DFT results

At the DD-RSH-CAM level, O vacancy in Sr4O(SeO3)Se2 (space group Pm) (site 1a at 0.88 0 0.59) (remark: further charges may be stable) shows a transition level above valence band (+2/+1) of 0.22 eV, a transition level below conduction band (+2/+1) of 3.97 eV, a transition level above valence band (+1/0) of 0.86 eV, a transition level below conduction band (+1/0) of 3.34 eV, a transition level above valence band (0/-4) of 2.93 eV and a transition level below conduction band (0/-4) of 1.26 eV.
At the hybrid DFT (HSE06) level, a missing aluminum atom in rhombohedral Al3O3N (space group No. 166) (site 3a at 0 0 0) shows a transition level above valence band (-2/-3) of 1.77 eV and a transition level below conduction band (-2/-3) of 4.08 eV.